DFT results

Compound & Space group & Theory & Remark & Result \\
\hline
LiH$_2$I & P2$_1$/m, #11 & SevenNet-0+D3(BJ) (machine-learned potential) & doubtful & volume of the unit cell (8 atoms) 147.9 Å³ \\
CuCo$_2$Ta$_3$ & P4/mmm, #123 & HSE06 & - & volume of the unit cell 85.06 Å³; number of formula units Z 1 \\
Ti$_2$Si$_3$C$_5$ & P3m1, #156 & MACE-MPA-0 (machine-learned potential) & - & volume of the unit cell (Z = 1) 116.0 Å³ \\
LiIn2S3I & Cm & r²SCAN+rVV10 & - & volume of the unit cell 374.9 Å³; number of formula units Z 2 \\
Zn$_2$NbTi & P4/mmm, #123 & r²SCAN & - & volume of the unit cell 61.88 Å³; number of atoms in the cell 4 \\
CaK$_2$Br$_4$ & C2/m, #12 & r²SCAN+D3(BJ)-ATM & - & volume of the unit cell 457.9 Å³; number of formula units Z 2 \\
IrNaSi$_3$ & I4mm, #107 & PBE & - & volume of the unit cell 170.9 Å³; number of atoms in the cell 10 \\
Cr2F5 & C2/m & r²SCAN+U & - & volume of the unit cell 416.6 Å³; number of atoms in the cell 28 \\
1T-RhTe2 & P-3m1 & r²SCAN & - & volume of the unit cell (3 atoms) 74.21 Å³ \\
HfMo2C3 & P-3m1 & PBEsol & - & volume of the unit cell 64.47 Å³; number of formula units Z 1; volume per atom 10.75 Å³ \\
SnZrPb$_2$O$_6$ & P4/mmm, #123 & SevenNet-0 (machine-learned potential) & - & volume of the unit cell (Z = 1) 144.8 Å³ \\
B3AsO6 & C2 & r²SCAN+rVV10 & - & volume of the unit cell (Z = 2) 208.0 Å³ \\